crystal  space group  functional  remark  result
delafossite CuGaO2  R-3m  r²SCAN+SOC  -  unit cell volume (hexagonal axes) 130.6 Å³; number of atoms in the cell 12
SnGe  No. 186  TM  doubtful: the cell isn't fully relaxed  unit cell volume 225.6 Å³; number of atoms in the cell 8
Al2GaIn2N5  No. 44  PBEsol  -  unit-cell volume (20 atoms) 248.9 Å³
SrBaS2O8  No. 148  PBEsol  -  unit-cell volume (hexagonal axes) 518.0 Å³; number of formula units Z 3